At the r²SCAN level, CuF3 in Im-3 shows an avg. Bader charge (Cu) of 1.80 e and an avg. Bader charge (F) of -0.60 e.